Calculated properties

Crystal; Symmetry; Functional; Total infrared intensity [km/mol]; Maximum polar-mode LO frequency ωLO [1/cm]
Eu5Ru2O12; C2/m; PBEsol+U; 22093; 702